Calculated properties

Task: estimate the r2SCAN+rVV10 result for cubic InMg₃Se₄ (P4̄3m, no. 215).
Answer: DOS at EF 0.29 per eV per atom

Task: estimate the PBEsol result for trigonal Al₂O₉Sr₃Ti (P3̄m1, no. 164) (+3% uniaxial strain along [0001]).
Answer: calculated energy band gap 0.00 eV

Q: What does r2SCAN give for tetragonal Al₄Co₃Ni (P4/mmm, no. 123)?
A: The optical reflectivity R at 450 nm is 38 %, the optical reflectivity R at 550 nm is 45 %, the optical reflectivity R at 633 nm is 48 % and the optical reflectivity R at 650 nm is 48 %.

Q: What does r2SCAN + SOC give for trigonal GaGeHSr (P3m1, no. 156) (remark: The undoped crystal's own electrons and holes change the coefficient by 10 μV/K or more up to 10¹⁸ per cm³ at 900 K, and the second set's often at heavier doping and lower temperature too. Those values hang on the gap, and on giving electrons and holes the same relaxation time. r2SCAN usually makes a gap too narrow. HSE06 gives these bands a gap of 0.97 eV)?
A: The Seebeck coefficient at zero doping and 600 K with 1/τ(E) ∝ DOS(E) is 165 μV K⁻¹ and the Seebeck coefficient at zero doping and 900 K with 1/τ(E) ∝ DOS(E) is 32 μV K⁻¹.

Task: estimate the r2SCAN result for CaCu5-type Cu₅Sr.
Answer: interband ε2 at 3 eV 7.2 and interband ε2 at 5 eV 4.4

Task: estimate the SCAN+rVV10 result for Sn4GeSi3 (R3m) (+2.25% shear strain between [1-100] and [0001]) (remark: doubtful).
Answer: N(E) within ~0.2 eV of EF 0.190 states/eV per atom

Q: What does r2SCAN give for an orthorhombic TaTi(0 1 0) slab (Cmmm, no. 65) (8.0 Å film)?
A: The surface formation energy is 1.58 J m⁻².

Task: estimate the r2SCAN result for orthorhombic AsOSiU (Pmmn, no. 59).
Answer: n(U 6d) per atom summed over filled states 1.8, band center ε_6d − EF of occupied U states -4.94 eV, n(U 5f) per atom summed over filled states 2.9, band center ε_5f − EF of occupied U states -1.16 eV, n(Si 3p) per atom summed over filled states 2.3 and band center ε_3p − EF of occupied Si states -3.52 eV

Q: What does r2SCAN+rVV10 give for a bcc V (100)/cubic RuAl (100) stack, lattice match 3?
A: The W_sep is 8.50 J m⁻², the minimum atom–atom distance between film and substrate is 2.52 Å and the contact potential difference (CPD) is -0.418 eV.

Task: estimate the r2SCAN result for a hexagonal Al₃Cu₂Eu(101̄0) slab (P6/mmm, no. 191).
Answer: r2SCAN E_ads(N₂, molecular) -0.29 eV

Q: What does r2SCAN with HSE06 band edges give for Tb_Na in monoclinic Na₂O₇Sb₄ (C2/c, no. 15) (in the growth that favours it most)?
A: The formation energy E_f of the defect with charge +2 for a Fermi level at the top of the valence band is -2.71 eV and the formation energy E_f of the defect with charge 0 for a Fermi level at the top of the valence band is 2.89 eV.

Task: estimate the r2SCAN result for monoclinic niobium dioxyfluoride (Cc, no. 9) (remark: signs depend on the cell's orientation).
Answer: Pockels coefficient r31 -15.9 pm/V, Pockels coefficient r13 -7.56 pm/V, Pockels coefficient r42 -6.63 pm/V and Pockels coefficient r62 -5.59 pm/V